Calculated properties

rev-vdW-DF2 run on Ga3AlAs4 [I-42m] finished: hole effective mass mh* harmonically averaged over directions = 0.104 mₑ
r2SCAN run on Sc2(SO3)(SO4)2 [Cc] finished: total magnetic moment per atom = 0.0 μB/atom